Simulation summary

We ran DFT (r2SCAN) on rhombohedral SrMgO$_{2}$ (space group R-3m, rhombohedral) and found that its crystal density is 4.584 g/cm3, its mean nearest-neighbor separation is 2.299 Å, its unit cell dimension a is 3.313 Å, its cell length c is 16.46 Å and its average nearest-neighbor distance at the 6-coordinate Mg site is 2.238 Å.

We ran r²SCAN+rVV10 on MgIn4P4Te (space group P3m1) and found that its crystal density is 4.74 g/cm3 and its E$_{coh}$ is 3.33 eV per atom.

When monoclinic LiCuF$_{4}$ (space group P2$_{1}$/c, monoclinic) is calculated with DFT (r2SCAN), the crystal density is 3.96 g/cm3, the formation energy with respect to competing phases is -7 meV/atom and the E$_{coh}$ is 3.69 eV per atom.

When monoclinic BiTeS$_{4}$ (space group C2/m, monoclinic) is calculated with r²SCAN+rVV10, the crystal density is 5.00 g/cm3, the formation energy with respect to competing phases is 80 meV/atom and the E$_{coh}$ is 3.00 eV per atom.

We ran r²SCAN+U on rhombohedral InCr$_{2}$W$_{2}$O$_{3}$F$_{9}$ (space group R32, rhombohedral) and found that its crystal density is 5.86 g/cm3 and its formation energy with respect to competing phases is 170 meV/atom.

When amorphous Si72Sc15Ti7Ta6 oxynitride with 37% N is calculated with a learned potential, the density (d) is 3.223 g/cm3, the total atom concentration is 77.508 atoms/nm³ and the mean cationic coordination number is 4.352.

When rhombohedral TaAlC$_{2}$ (space group R-3m, rhombohedral) is calculated with DFT (PBEsol), the crystal density is 9.33 g/cm3, the formation energy with respect to competing phases is 234 meV/atom and the N(E$_{F}$) is 0.16 per eV per atom.

When chalcopyrite cadmium tin diarsenide is calculated with r²SCAN+rVV10, the crystal density is 5.65 g/cm3, the formation energy with respect to competing phases is -52 meV/atom, the E$_{coh}$ is 2.91 eV per atom and the N(E$_{F}$) is 0.00 per eV per atom. Experimentally, it has a density of 5.72 g/cm³ (chalcopyrite).

When tetragonal CaCu$_{2}$O$_{4}$ (space group I4$_{1}$/a, tetragonal) is calculated with DFT (r2SCAN), the crystal density is 5.02 g/cm3 and the E$_{coh}$ is 4.51 eV per atom.

When tetragonal ThHS (space group I4/mmm, tetragonal) is calculated with r²SCAN+rVV10, the crystal density is 8.09 g/cm3, the formation energy with respect to competing phases is 169 meV/atom, the E$_{coh}$ is 5.31 eV per atom and the N(E$_{F}$) is 0.24 per eV per atom.

We ran DFT (r2SCAN) on rhombohedral AgZnF$_{3}$ (space group R-3c, rhombohedral) and found that its crystal density is 6.16 g/cm3.

We ran a learned potential on amorphous Si52La48 oxide and found that its density (d) is 4.467 g/cm3, its total atom concentration is 67.837 atoms/nm³ and its mean cationic coordination number is 5.615.